Calculated properties

We ran r2SCAN+rVV10 on rhombohedral MgIn<sub>2</sub>Se<sub>4</sub> (magnesium indium selenide) (R-3m, No. 166) and found that its volume of the conventional unit cell (hexagonal axes) is 569.9 Å³ and its number of formula units Z is 3.

When monoclinic Ag<sub>2</sub>In<sub>2</sub>Zr<sub>2</sub>TeSe<sub>5</sub> (Pm, No. 6) is calculated with PBEsol, the volume of the conventional unit cell is 299.2 Å³, the number of formula units Z is 1 and the volume per atom is 24.94 Å³.

When monoclinic ordered In<sub>0.2</sub>Al<sub>0.8</sub>P<sub>0.5</sub>Sb<sub>0.5</sub> (Cm, No. 8) is calculated with r²SCAN, the volume of the conventional unit cell is 1023 Å³ and the number of atoms in the cell is 40.

When monoclinic La<sub>4</sub>Pd<sub>2</sub>ThTe<sub>8</sub> (Pm, No. 6) is calculated with r2SCAN+rVV10, the volume of the conventional unit cell is 1429 Å³ and the number of formula units Z is 3.

When orthorhombic LaCu<sub>2</sub>BiO<sub>2</sub>Te<sub>2</sub> (Cmm2, No. 35) is calculated with PBEsol, the volume of the conventional unit cell (Z = 6) is 926.2 Å³.

When orthorhombic ordered Si<sub>0.5</sub>Ge<sub>0.25</sub>Sn<sub>0.25</sub> (Pmm2, No. 25) is calculated with PBEsol, the volume of the conventional unit cell (4 atoms) is 95.57 Å³ and the volume per atom is 23.89 Å³.

When RbPdAuCl₄ (P2₁/c, #14) is calculated with r²SCAN, the volume of the conventional unit cell is 780.9 Å³, the number of formula units Z is 4 and the volume per atom is 27.89 Å³.

When orthorhombic Ba<sub>3</sub>TeSe<sub>2</sub> (Immm, No. 71) is calculated with r2SCAN+rVV10, the volume of the conventional unit cell is 461.0 Å³ and the number of formula units Z is 2.

We ran r2SCAN+rVV10 on tetragonal ThSnPo (I4/mmm, No. 139) and found that its volume of the conventional unit cell (12 atoms) is 369.7 Å³.

When ZnIn3AsTe4 (P1) is calculated with r2SCAN+D3(BJ), the volume of the conventional unit cell (Z = 1) is 290.2 Å³.

We ran HSE06 on cubic Pr<sub>7</sub>TiNi<sub>8</sub>Bi<sub>8</sub> (F-43m, No. 216) and found that its volume of the conventional unit cell is 2262 Å³ and its number of atoms in the cell is 96.

We ran r2SCAN+rVV10 on monoclinic BaCaBiF<sub>7</sub> (P2<sub>1</sub>/c, No. 14) and found that its volume of the conventional unit cell is 598.8 Å³ and its number of atoms in the cell is 40.